DFT results

According to DFT-r2SCAN, tetragonal SnGaAgS₄ (I4̄) has a highest principal lattice thermal conductivity (LTC) at 300 K from an r2SCAN phonon BTE calculation of 2.62 W m⁻¹ K⁻¹.
According to r2SCAN+rVV10, chalcopyrite MgGeP₂ has a highest principal lattice thermal conductivity (LTC) at 300 K from an r2SCAN phonon BTE calculation of 24.88 W m⁻¹ K⁻¹ and a κ_L/κ_L,bulk for 50 nm grains at 300 K (r2SCAN+vdW) of 31.8 %.